NaHF₂ (sodium bifluoride) in Pnnm, at T = 300 K / r²SCAN / lattice thermal conductivity κL in the a direction: 3.7 W m-1 K-1 / lattice thermal conductivity κl in the c direction: 5.6 W m-1 K-1
Na₂ZnGeO₄ in Pc, at T = 300 K / r²SCAN / lattice component of thermal conductivity (κl): 6.5 W m-1 K-1 / monoisotopic lattice thermal conductivity: 6.5 W m-1 K-1 / lattice contribution to the thermal conductivity with 100 nm grains: 4.2 W m-1 K-1 / lattice thermal diffusivity: 2.6 mm²/s / volumetric heat capacity at constant volume: 2.46 MJ/(m³ K) / heat-capacity-weighted anharmonic linewidth (% of frequency): 2.2